{"compound": "CaMgPN₃", "space_group": "Cm, No. 8", "system": "2 + 2 superlattice", "method": "r²SCAN", "onset of strong absorption (10 per μm) [eV]": 4.630, "reflectance at 589 nm [%]": 13.14, "refractive index at 589 nm": 2.137, "extinction coefficient at 589 nm": 0.000, "refractive index at 193 nm": 2.525, "extinction coefficient at 193 nm": 0.837}
{"compound": "AgInTe₂", "space_group": "P2₁, No. 4", "lab value": "AgInTe2 (chalcopyrite, I-42d): refractive index 3.4", "method": "HLE17", "onset of strong absorption (10 per μm) [eV]": 1.675, "reflectance at 589 nm [%]": 27.84, "refractive index at 589 nm": 2.984, "extinction coefficient at 589 nm": 0.818, "refractive index at 193 nm": 1.622, "extinction coefficient at 193 nm": 1.885}
{"compound": "CdI3", "space_group": "C2", "system": "+1.6% biaxial strain in the (100) plane", "method": "r²SCAN+rVV10", "onset of strong absorption (10 per μm) [eV]": 2.522, "reflectance at 589 nm [%]": 20.13, "refractive index at 589 nm": 2.628, "extinction coefficient at 589 nm": 0.002, "refractive index at 193 nm": 2.052, "extinction coefficient at 193 nm": 0.886}
{"compound": "Pb₂HgO₂Cl₂", "space_group": "C2/m, No. 12", "system": "+1.2% biaxial strain in the (010) plane", "method": "r²SCAN+rVV10", "onset of strong absorption (10 per μm) [eV]": 3.520, "reflectance at 589 nm [%]": 16.84, "refractive index at 589 nm": 2.392, "extinction coefficient at 589 nm": 0.000, "refractive index at 193 nm": 2.189, "extinction coefficient at 193 nm": 1.244}
{"compound": "LaBiO₂Br₂", "space_group": "P4mm, No. 99", "method": "evGW0@r²SCAN", "onset of strong absorption (10 per μm) [eV]": 4.897, "reflectance at 589 nm [%]": 15.32, "refractive index at 589 nm": 2.286, "extinction coefficient at 589 nm": 0.000, "refractive index at 193 nm": 3.081, "extinction coefficient at 193 nm": 1.351}
{"compound": "KYS2", "space_group": "P-3m1", "method": "r²SCAN", "onset of strong absorption (10 per μm) [eV]": 3.611, "reflectance at 589 nm [%]": 15.83, "refractive index at 589 nm": 2.321, "extinction coefficient at 589 nm": 0.000, "refractive index at 193 nm": 2.560, "extinction coefficient at 193 nm": 1.598}
{"compound": "In2TaNbO8", "space_group": "P2", "method": "GGA-PBEsol", "onset of strong absorption (10 per μm) [eV]": 3.864, "reflectance at 589 nm [%]": 17.44, "refractive index at 589 nm": 2.434, "extinction coefficient at 589 nm": 0.000, "refractive index at 193 nm": 1.861}
{"compound": "Pb₂ZnWO₆", "space_group": "I4/m, No. 87", "method": "r²SCAN", "onset of strong absorption (10 per μm) [eV]": 3.319, "reflectance at 589 nm [%]": 22.03, "refractive index at 589 nm": 2.769, "extinction coefficient at 589 nm": 0.000, "refractive index at 193 nm": 2.317, "extinction coefficient at 193 nm": 1.444}
{"compound": "W₃MoO₁₂", "space_group": "I4mm, No. 107", "system": "+1.2% uniaxial strain along [100]", "method": "GW (G0W0@r²SCAN)", "onset of strong absorption (10 per μm) [eV]": 2.238, "reflectance at 589 nm [%]": 26.03, "refractive index at 589 nm": 3.068, "refractive index at 193 nm": 1.233, "extinction coefficient at 193 nm": 1.170}
{"compound": "Ga4PAsSb2", "space_group": "Amm2", "system": "at 1 GPa", "method": "TM", "remark": "doubtful: the cell isn't fully relaxed", "onset of strong absorption (10 per μm) [eV]": 1.757, "reflectance at 589 nm [%]": 40.73, "refractive index at 589 nm": 4.328, "extinction coefficient at 589 nm": 0.905, "refractive index at 193 nm": 0.961, "extinction coefficient at 193 nm": 2.559}
{"compound": "Rb₂NaCoH₆", "space_group": "P3̄m1, No. 164", "method": "mBJ", "onset of strong absorption (10 per μm) [eV]": 5.800, "reflectance at 589 nm [%]": 4.673, "refractive index at 589 nm": 1.552, "extinction coefficient at 589 nm": 0.000, "refractive index at 193 nm": 1.664, "extinction coefficient at 193 nm": 1.690}
{"compound": "Pb3ZnTe4", "space_group": "P-43m", "method": "r²SCAN", "onset of strong absorption (10 per μm) [eV]": 1.772, "reflectance at 589 nm [%]": 37.09, "refractive index at 589 nm": 3.595, "extinction coefficient at 589 nm": 1.320, "refractive index at 193 nm": 0.863, "extinction coefficient at 193 nm": 1.571}